crystal; space group; method; result
nickel copper silicide NiCu2Si; Fmmm; PET-OMat-S (machine-learned potential); "unit cell volume 183.5 Å³; number of formula units Z 4; volume per atom 11.47 Å³"
thallium tetrafluoroaluminate (TlAlF4); P4/mmm; r²SCAN+rVV10; unit cell volume (Z = 1) 82.44 Å³
Ta-Co-Al compound Ta3Co4Al; P4/mmm; EAM (force field); "unit cell volume 109.8 Å³; number of atoms in the cell 8"
lead tin telluride PbSnTe2; R-3m; DFT-r2SCAN; unit cell volume (hexagonal axes, Z = 3) 403.6 Å³